Calculated properties

At the r²SCAN+rVV10 level, GeP [R3̄m] (300 K) shows a frequency at which the normalised accumulated lattice thermal conductivity for 100 nm crystallites reaches 50% of 102 1/cm and a frequency at which the normalised accumulated lattice thermal conductivity for 100 nm crystallites reaches 90% of 163 1/cm. According to r²SCAN+U, SrMnO₄B [Pnma] (300 K) has a frequency at which the normalised accumulated lattice thermal conductivity for 100 nm crystallites reaches 50% of 73 1/cm and a frequency at which the normalised accumulated lattice thermal conductivity for 100 nm crystallites reaches 90% of 340 1/cm. At the r²SCAN+U level, SrCaMnGaO5 [C2] (at 300 K) shows a frequency at which the normalised accumulated lattice thermal conductivity for 100 nm crystallites reaches 50% of 72 1/cm and a frequency at which the normalised accumulated lattice thermal conductivity for 100 nm crystallites reaches 90% of 312 1/cm. At the r²SCAN+U level, BaMnS₂O₈ [R3̄] (300 K) shows a frequency at which the normalised accumulated lattice thermal conductivity for 100 nm crystallites reaches 50% of 62 1/cm and a frequency at which the normalised accumulated lattice thermal conductivity for 100 nm crystallites reaches 90% of 164 1/cm. According to r²SCAN, MnSiN₂ [Pna2₁] (300 K) has a frequency at which the normalised accumulated lattice thermal conductivity for 100 nm crystallites reaches 50% of 111 1/cm and a frequency at which the normalised accumulated lattice thermal conductivity for 100 nm crystallites reaches 90% of 356 1/cm. According to r²SCAN+rVV10, Ba₅CaTe₆ (barium calcium telluride) [C2/m] (300 K) has a frequency at which the normalised accumulated lattice thermal conductivity for 100 nm crystallites reaches 50% of 46 1/cm and a frequency at which the normalised accumulated lattice thermal conductivity for 100 nm crystallites reaches 90% of 83 1/cm. According to r²SCAN+rVV10, BaMgS₂ (barium magnesium sulfide) [Pmmn] (600 K) has a frequency at which the normalised accumulated lattice thermal conductivity for 100 nm crystallites reaches 50% of 74 1/cm and a frequency at which the normalised accumulated lattice thermal conductivity for 100 nm crystallites reaches 90% of 271 1/cm. According to r²SCAN, CaSnN₂ (calcium tin nitride) [R3̄m] (300 K) has a frequency at which the normalised accumulated lattice thermal conductivity for 100 nm crystallites reaches 50% of 139 1/cm and a frequency at which the normalised accumulated lattice thermal conductivity for 100 nm crystallites reaches 90% of 285 1/cm.